Calculated properties

## In16Nb15ReO48 (R3)
r2SCAN+rVV10 results
unit cell volume (hexagonal axes, 240 atoms): 3910 Å³
volume per atom: 16.29 Å³

## Lu₃Ru₂Ni (P4/mmm)
r2SCAN results
conventional cell volume: 107.9 Å³
number of atoms in the cell: 6

## Ba2AgC (P-1)
r2SCAN results
volume of the unit cell: 1122 Å³
number of formula units Z: 8

## Cu₄ZnS₄ (I-42m)
r2SCAN results
cell volume: 303.1 Å³
number of atoms in the cell: 18
volume per atom: 16.84 Å³

## Mg5Se4Te (I-4m2)
PET-OMat-S (machine-learned potential) results
cell volume: 567.5 Å³
number of formula units Z: 2
volume per atom: 28.37 Å³

## CaMg2WO6 (R3)
r2SCAN results
unit cell volume (hexagonal axes, 30 atoms): 344.7 Å³

## thortveitite-type In2Ge2O7 (C2/m)
PBE results
volume of the unit cell: 296.6 Å³
number of atoms in the cell: 22

## BeCN₂ (P3₂21)
r2SCAN+rVV10 results
unit cell volume: 101.9 Å³
number of atoms in the cell: 12

## Mg₂Zn₃S₂Te₃ (R3m)
r2SCAN results
unit cell volume (hexagonal axes): 794.1 Å³
number of formula units Z: 3

## Pt2GaI7 (I41)
r2SCAN+D4 results
unit cell volume (Z = 4): 1558 Å³

## sodium bismuth titanate (R3)
r2SCAN+rVV10 results
cell volume V (hexagonal axes, Z = 3): 348.0 Å³

## MgSiF6 (Fm-3m)
LDA results
volume of the unit cell (32 atoms): 382.0 Å³